Simulation summary

According to r2SCAN+U+rVV10, V3O7 (Pmmn) has an elastic stiffness C11 of 277 GPa, an elastic stiffness C12 of 64.4 GPa, an elastic stiffness C13 of 68.2 GPa, an elastic stiffness C22 of 198 GPa, an elastic stiffness C23 of 49.0 GPa and an elastic stiffness C33 of 50.4 GPa.
At the TM level, Ag substituting for Cu (next to 4 Cu, 4 Mg and 4 Pd) in Mg2Pd3Cu3 (Pmmm) (1 in 12) (remark: doubtful: it includes the strain energy of another functional's geometry) shows an energy of substitution of -0.08 eV.
According to HSE06, rhombohedral perovskite AlBiO3 has a calculated bandgap energy of 4.22 eV.
At the r²SCAN level, intermetallic LaY2In (Immm, no. 71) shows a hyperbolic bandwidth of 0.00 eV and an average interband ε₂ between 800 and 2500 nm of 33.
At the r²SCAN level, Hf4MnCuP2 (Pm) shows a formation energy of -0.80 eV/atom.
At the PBEsol level, Ir2CuPd (F222) shows a density of states within about 0.4 eV of the Fermi energy of 0.897 states/eV per atom, a Voigt–Reuss–Hill shear modulus of 115.8 GPa, a Hill-averaged Young's modulus of 306.2 GPa, a Poisson's ratio (Voigt–Reuss–Hill average) of 0.322, an aggregate compressional wave velocity V_P of 5.083 km/s and a shear sound speed (polycrystalline) of 2.608 km/s.
According to TM, CsHg2AlTe4 (I222) (remark: doubtful) has a hole effective mass (harmonic mean over directions) of 0.773 m₀.
According to mBJ, scandium silver sulfide (ScAgS2) (C2, no. 5) has a hole effective mass (harmonic mean over directions) of 0.722 m₀.
At the HSE06 level, the Na(i)–C(Si) center in alpha-quartz SiO2 (P3221, no. 154) (remark: C_Si–Na_i can rearrange into a lower defect) shows a complex binding energy for C(Si) (q = +1) + Na(i) (q = +1) → (C(Si)–Na(i)) (q = +2) (isolated defects minus complex) of -0.45 eV, a complex binding energy for C(Si) (q = 0) + Na(i) (q = +1) → (C(Si)–Na(i)) (q = +1) (isolated defects minus complex) of 0.26 eV and a complex binding energy for C(Si) (q = 0) + Na(i) (q = 0) → (C(Si)–Na(i)) (q = 0) (isolated defects minus complex) of 1.89 eV.
According to r2SCAN with HSE06 band edges, V(O) in ZnTiB2O6 (P21/c, no. 14) (site 4e at 0.06 0.67 0.9, in the growth that favours it most) (remark: further charges may be stable) has a midgap formation energy of -0.24 eV.
According to r²SCAN, intermetallic Mn2Pd8Al (C2/m, no. 12) has a partial DOS of Mn 3d states at E_F per eV and Mn atom of 0.13, a partial DOS of Pd 4d states at E_F per eV and Pd atom of 0.23 and a partial DOS of Al 3p states at E_F per eV and Al atom of 0.32.
According to r²SCAN, Y6AsPTe4 (P21/m, no. 11) (2 + 2 superlattice) has a V/N of 27.4 Å3/atom.
At the GFN1-xTB (tight binding) level, B2PAs (I-42d) (+1.6% uniaxial strain along [001]) shows an electron effective mass m* of 0.40 m₀.
According to r2SCAN+rVV10, a (2 0 -1) slab of gold titanium telluride (Au2TiTe3) (C2/m, no. 12) (Te termination above Te and TiTe) has a directionally averaged tensile surface stress of 0.8 N/m.
According to PBEsol+DMFT, intermetallic NiPd4In (Cmmm, no. 65) has a largest persistent d-electron local moment in the paramagnet of 0.771 μB and a largest instantaneous d-electron local moment of 1.053 μB.
According to r2SCAN+U+rVV10 shifted to the HSE06 gap, rubidium yttrium nickel chloride (RbYNiCl6) (P312, no. 149) has a RI at 589 nm (polarization ⊥ c) of 1.71 and a refractive index along the c axis at 589 nm of 1.68.
At the r2SCAN+rVV10 level, a random alloy of Cd0.886Zn0.114Te (F-43m, no. 216) shows a formation energy of -0.52 eV/atom.
At the r²SCAN level, intermetallic Ru2Ir (Pnma, no. 62) shows a bandgap calculated with spin–orbit coupling (SOC) of 0.00 eV.
At the HSE06 level, interstitial O in baddeleyite-type NbON (P21/c) shows a (+4/+3) defect level above the top of the valence band of 0.86 eV, a (+4/+3) defect level below the bottom of the conduction band of 1.91 eV, a (+3/+2) defect level above the top of the valence band of 0.86 eV and a (+3/+2) defect level below the bottom of the conduction band of 1.90 eV.
At the r2SCAN+D3(BJ) level, Te substituting for Se in Ag2Bi2O2SSe (P4mm) (1 in 4) shows an a of 3.961 Å, a c of 9.373 Å, a mean dopant–neighbour distance over the 4 closest atoms of 2.844 Å and a ΔV/V (per-atom volumes) of 1.525 %.
At the r²SCAN level, intermetallic Rh3Zn8 (C2/m, no. 12) shows a ħω_p (intraband, unscreened) of 5.02 eV, a lowest principal unscreened plasma frequency of 3.95 eV, a first (lowest) plasmon energy of 15.29 eV, a Q_LSP (−ε′/ε″) at 633 nm of 0.24, a solar absorptance of an opaque sample of 40 % and a visible light transmittance of a 10 nm film of 33 %.
According to r²SCAN, Pd3Au2Bi2 (C2/m) has a V_zz(Bi) of 11.6 ×10²¹ V/m², a quadrupole asymmetry parameter for bismuth of 0.41, a Bi quadrupolar coupling constant C_Q (absolute value) of 119 MHz and a highest Bi NQR frequency of 19.5 MHz.
At the r2SCAN+rVV10 level, ScSb3S6 (P21/m) shows a V/N of 23.4 Å3/atom.
According to optPBE-vdW, Mo3GeSi5 (I4mm, no. 107) has a density of states within about 0.2 eV of the Fermi energy of 0.098 states/eV per atom.